DFT results

DFT-HSE06 gives Be incorporated on the Al sublattice neighboring Be incorporated on the Al sublattice in wurtzite aluminum nitride in P63mc, hexagonal (remark: the host may rearrange around Be_Al–Be_Al(+1)) a metastable transition level above valence band (+1/0) of 0.90 eV and a metastable transition level below conduction band (+1/0) of 4.70 eV.

DFT-r2SCAN gives NaNb6O15F in Amm2 a formation energy of -2.85 eV/atom.

the study of doping limits (r2SCAN+rVV10, against HSE06's band edges) gives ordered Mg0.75Zn0.25S in P-43m, cubic a n-type doping limit below the conduction-band bottom of 0.052 eV and a p-type doping limit above the valence-band top of 0.37 eV.

DFT-r2SCAN gives TaNb6Al in Cmmm, orthorhombic a shear modulus of 45.6 GPa, a Young's modulus of 126 GPa, a Poisson ratio of 0.38, a density of 8.97 g/cm³, a hydrostatic bulk modulus of 171 GPa and a universal anisotropy index of 0.15.

r2SCAN and HSE06 gives olivine iron silicon sulfide an electronic permittivity of 6.39, an ionic permittivity of 4.69, a refractive index of 2.53, a birefringence of 0.121, a reflectance below the gap of 0.188 and an electronic polarisability of 19.5 Å³ per formula unit.

r2SCAN+rVV10 gives a (11-23) slab of InPb2Bi in P-6m2, hexagonal a work function of 3.94 eV.

DFT-r2SCAN gives CoPTe in Pca21 a hole mass (along b) of 0.29 m_e, a hole mass (along a) of 0.39 m_e and a hole mass (along c) of 0.78 m_e.

r2SCAN+U predicts that Ba3CeNi2O8 in P-3m1, trigonal has an electron density of states mass of 4.0 m_e, an effective density of conduction states at 300 K of 2e+20 per cm³, a distance to the next conduction band of its spin of 0.47 eV, a hole mass of 6.5 m_e, a hole density of states mass of 6.6 m_e and an effective density of valence states at 300 K of 4.2e+20 per cm³.

DFT-r2SCAN predicts that Hf4FeCo in I422 has a sizes of spin moments (with spin-orbit coupling, Fe) of 1.07 μB and a sizes of spin moments (with spin-orbit coupling, Co) of 0.67 μB.

DFT-r2SCAN gives LaCuGa6 in P4/mmm a wavelength (dip in reflectance) of 630 nm and a reflectance (dip in reflectance) of 57 %.

PET-OMat-S+D3(BJ) (machine-learned potential) predicts that As3PS6 in Pm (remark: doubtful: it relaxed to a cell whose proportions differ from the given one's by over 8%) has a lowest optical phonon at the zone centre (negative if imaginary) of 55.12 cm⁻¹.

HSEsol gives Cu2AlBSe4 in I-4, tetragonal (uniaxial strain ε = -3% along [001]) a computed smallest direct gap of 2.375 eV, an energy relative to the unstrained cell of 3.623 meV/atom and a uniaxial stress, positive in tension of -1.967 GPa.

DFT-r2SCAN gives Pd5P in C2/m, monoclinic an absorption of a small sphere in water (400 to 700 nm) of 20 μm²/μm³ and an absorption of a small sphere in water (700 to 1350 nm) of 4.9 μm²/μm³.

r2SCAN+U predicts that AgNi2AsO6 in R3 has a gap slope with pressure of 2.4 meV/GPa, a computed gap slope with log volume of -0.43 eV, a computed least direct gap slope with log volume of -0.48 eV, a log moment slope with log volume of 0.17 and a hydrostatic bulk modulus of 179 GPa.

r2SCAN+rVV10 with HSE06 band edges predicts that a cubic GaP(110)/orthorhombic Rb2S3(100) heterostructure has a valence offset (film less substrate) of 0.72 eV and a conduction offset (film less substrate) of 0.54 eV.

r2SCAN+rVV10 gives GeSbSe in C2/m an electron mass within layers of 0.37 m_e, an electron density of states mass of 0.92 m_e, an effective density of conduction states at 300 K of 2.2e+19 per cm³, a distance to the next conduction band of 1.05 eV, a hole mass of 0.26 m_e and a hole mass within layers of 0.18 m_e.

DFT-r2SCAN predicts that Ta3Mo13 in Amm2, orthorhombic has a bulk modulus of 261 GPa.

r2SCAN+rVV10 shifted to the HSE06 gap gives Ca2SnS4 in Pnma a refractive index at long wavelengths of 2.14, an electronic permittivity of 4.57, a refractive index at 589 nm of 2.23, a birefringence at long wavelengths of 0.089, a birefringence at 589 nm of 0.108 and a Abbe number of 17.

DFT-r2SCAN gives Y2PdZn3Ga4 in P-4m2, tetragonal a states at the Fermi level per eV per atom of its element (Y 4d) of 0.72, a states at the Fermi level per eV per atom of its element (Pd 4d) of 0.26, a states at the Fermi level per eV per atom of its element (Zn 3d) of 0.016, a states at the Fermi level per eV per atom of its element (Ga 4s) of 0.045 and a states at the Fermi level per eV per atom of its element (Ga 4p) of 0.33.

DFT-PBEsol predicts that Sr4MgIn3 in R-3m, rhombohedral has a formation energy of -0.37 eV/atom.

r2SCAN+rVV10 predicts that C18H24MgN2O10 in P-1, triclinic has an electron mass (at 7° from the normal to the bc plane) of 5.6 m_e, an electron mass (at 7° from [01−1]) of 12 m_e and an electron mass (at 5° from [011]) of 30 m_e.

DFT-r2SCAN gives Y2Au4AlSi3 in P-4m2, tetragonal a plasma frequency of 4.01 eV, a rms Fermi velocity of 7.08 ×10⁵ m/s, a resistivity times mean free path of 22.4 ×10⁻¹⁶ Ω m², a lowest plasma frequency of 2.99 eV, a highest plasma frequency of 4.43 eV and a resistivity times mean free path along best axis of 18.7 ×10⁻¹⁶ Ω m².

DFT-r2SCAN gives Sc2SeO6 in P321, trigonal (600 K) a lattice thermal conductivity (a) of 2.8 W/(m K), a lattice thermal conductivity (b) of 2.8 W/(m K) and a lattice thermal conductivity (c) of 3.6 W/(m K).

r2SCAN+rVV10 predicts that CO2 (carbon dioxide) in Cmce, orthorhombic has a density of 1.81 g/cm³, an energy above competing phases of 9 meV/atom and a cohesive energy of 5.84 eV/atom. In the lab, CO2 (solid, Pa-3) shows a density of 1.53 g/cm³ (solid).